Simulation summary

The (001) surface of La2Zn2O5 (Pnma) (ending in 2 O over O, from the bulk band edges) was studied in HSE06, where its surface electron affinity χ equals 1.70 eV.
Within HSE06, a (110)-oriented surface of orthorhombic LiNO₃·3H₂O (Cmcm) (H-terminated, with OH beneath, from the bulk band edges) is found to have a surface electron affinity χ of 2.22 eV.
Within HSE06, the (310) surface of bodieite (Bi<sub>2</sub>(SO<sub>4</sub>)(TeO<sub>3</sub>)<sub>2</sub>) (outermost layer Bi, subsurface BiO, from the bulk band edges) is found to have a surface electron affinity χ of 2.04 eV.
Within r²SCAN, the (10-11) surface of Ba3SrBiO6 (R-3) (ending in half a plane of Bi over O and BaO, from the bulk band edges) is found to have a surface electron affinity χ of 2.16 eV.
The (110) surface of Li<sub>2</sub>SrGeS<sub>4</sub> (I-42m) (outermost layer a half layer of Li, subsurface S, from the bulk band edges) was studied in r²SCAN, where its surface electron affinity χ equals 2.92 eV.
The (001) surface of NaRuBi<sub>2</sub>O<sub>6</sub> (P2<sub>1</sub>/c) (16.0 Å thin film) was studied in HSE06 (remark: not the ground state), where its surface electron affinity χ equals 3.67 eV.
Within rVV10, a free-standing 2D crystal of HgGaTeI (P3m1) (layer number N = 1) (remark: doubtful) is found to have a surface electron affinity χ of 4.27 eV.
The (1-10) surface of Sr(AsF<sub>6</sub>)F (P-1) (outermost layer F, subsurface F and F, from the bulk band edges) was studied in r²SCAN, where its surface electron affinity χ equals 4.23 eV.